Computed values

Crystal; Space group; Case; Theory; Result
NaSr4Sb3O12; P2_1/c; temperature: 600 K; r2SCAN; "cutoff frequency for 50% of the phonon heat transport 50 cm⁻¹; cutoff frequency for 90% of the phonon heat transport 280 cm⁻¹"
K2Li2BaNiAs2S2; Pmma; -; r2SCAN; "crystal density 3.52 g/cm³; decomposition energy (negative if stable) 53 meV/atom; cohesive energy of the solid 3.47 eV atom⁻¹"